Simulation summary

With DFT-PBE, we obtain for alpha-Sn a volume of the conventional unit cell (8 atoms) of 292.2 Å³. Calculations on SiS2 (P4_2/nmc) with r2SCAN+rVV10 yield a volume of the conventional unit cell of 125.2 Å³ and a number of formula units Z of 2. With MACE-MPA-0 (machine-learned potential), we obtain for WMn2AlB4 (Pmmm) a volume of the conventional unit cell of 72.25 Å³ and a number of formula units Z of 1. With SevenNet-l3i5 (machine-learned potential), we obtain for BaCr2As2 (I4/mmm) (remark: doubtful: it relaxed to a cell whose proportions differ from the given one's by over 8%) a volume of the conventional unit cell (Z = 2) of 222.7 Å³. Calculations on Hf5Ru4Co (P4/mmm) with DFT-r2SCAN yield a volume of the conventional unit cell of 165.6 Å³, a number of atoms in the cell of 10 and a volume per atom of 16.56 Å³. With PET-OMat-S+D3(BJ) (machine-learned potential), we obtain for 1T-SnSe2 (P-3m1) a volume of the conventional unit cell of 77.15 Å³, a number of formula units Z of 1 and a volume per atom of 25.72 Å³. With r2SCAN+rVV10, we obtain for NbPdPt (I4mm) a volume of the conventional unit cell (Z = 2) of 95.48 Å³. Calculations on Li6CuAl (P-6m2) with PET-OMAD-S (machine-learned potential) yield a volume of the conventional unit cell (8 atoms) of 128.5 Å³ and a volume per atom of 16.07 Å³. Calculations on 3R-CuInO2 with SevenNet-0 (machine-learned potential) yield a volume of the conventional unit cell (hexagonal axes, Z = 3) of 170.5 Å³ and a volume per atom of 14.21 Å³. Calculations on Cu5ScO4 (Pbcn) with DFT-r2SCAN yield a volume of the conventional unit cell of 962.4 Å³ and a number of formula units Z of 8. Calculations on C28H24N2O4S4 (P-1) with r2SCAN+rVV10 yield a volume of the conventional unit cell (Z = 1) of 616.9 Å³. With DFT-r2SCAN, we obtain for rock-salt GaN (Fm-3m) a volume of the conventional unit cell of 75.37 Å³ and a number of formula units Z of 4. With revTPSS, we obtain for zinc-blende ZnTe a volume of the conventional unit cell (Z = 4) of 228.1 Å³ and a volume per atom of 28.51 Å³. Calculations on Hg3ZnTe4 (P-43m) with r2SCAN+rVV10 yield a volume of the conventional unit cell of 263.6 Å³, a number of formula units Z of 1 and a volume per atom of 32.95 Å³. With PBE+D3(BJ), we obtain for TaSbI (P3m1) a volume of the conventional unit cell of 77.15 Å³ and a number of formula units Z of 1. With DFT-PBEsol, we obtain for hexagonal InGaO3 (P6_3/mmc) a volume of the conventional unit cell of 115.8 Å³ and a number of formula units Z of 2. With HSE12s, we obtain for NbTaGe (I4/mmm) a volume of the conventional unit cell (12 atoms) of 205.8 Å³ and a volume per atom of 17.15 Å³. With revTPSS, we obtain for BaFeSi4O10 (P4/ncc) a volume of the conventional unit cell of 934.4 Å³, a number of formula units Z of 4 and a volume per atom of 14.60 Å³. With DFT-r2SCAN, we obtain for Ti5Ir4Ga (P4/mmm) a volume of the conventional unit cell (10 atoms) of 150.5 Å³. With r2SCAN+rVV10, we obtain for CdCl (C2/m) a volume of the conventional unit cell (8 atoms) of 203.8 Å³ and a volume per atom of 25.48 Å³. With DFT-r2SCAN, we obtain for LiBO2 (Pnma) a volume of the conventional unit cell (Z = 4) of 153.1 Å³. Calculations on CaP (P-62m) with r2SCAN+rVV10 yield a volume of the conventional unit cell (12 atoms) of 286.1 Å³. With optB88-vdW, we obtain for ordered BaSe1.5S0.5 (P1) a volume of the conventional unit cell of 199.2 Å³ and a number of atoms in the cell of 6. Calculations on RbDyZnTe3 (Cmcm) with DFT-PBE yield a volume of the conventional unit cell (24 atoms) of 859.4 Å³ and a volume per atom of 35.81 Å³. Calculations on Pb2Si5C (Cmm2) with PET-OMat-S (machine-learned potential) yield a volume of the conventional unit cell (Z = 2) of 351.4 Å³ and a volume per atom of 21.96 Å³. With optB88-vdW, we obtain for ordered MgS0.5Te0.5 (P4/mmm) a volume of the conventional unit cell (4 atoms) of 91.71 Å³. With r2SCAN+rVV10, we obtain for melilite-type Sr2MgSi2O7 a volume of the conventional unit cell (24 atoms) of 328.1 Å³ and a volume per atom of 13.67 Å³. Calculations on NbRh2Sn (I4/mmm) with DFT-PBEsol yield a volume of the conventional unit cell (Z = 2) of 126.7 Å³ and a volume per atom of 15.83 Å³. With r2SCAN-L, we obtain for Sc2Pd6B (Fm-3m) a volume of the conventional unit cell of 548.2 Å³ and a number of formula units Z of 4. With r2SCAN+rVV10, we obtain for LaCuOTe (P4/nmm) a volume of the conventional unit cell (Z = 2) of 160.8 Å³. With DFT-HSE06, we obtain for MgPbSSe (P-6m2) a volume of the conventional unit cell of 187.8 Å³ and a number of formula units Z of 2. Calculations on Fr5HBr4 (I4/m) with DFT-PBEsol yield a volume of the conventional unit cell of 931.0 Å³, a number of formula units Z of 2 and a volume per atom of 46.55 Å³.